CaMgAu2Ga2 [P-3m1, no. 164] by r²SCAN => energy above the convex hull 1 meV atom⁻¹, cohesive energy 3.35 eV atom⁻¹, density of states at the Fermi energy 0.34 per eV per atom, unenhanced Sommerfeld coefficient γ 4.86 mJ/(mol K²), ρ_calc 8.25 g/cm³, heat of formation with spin-orbit effects included -0.647 eV atom⁻¹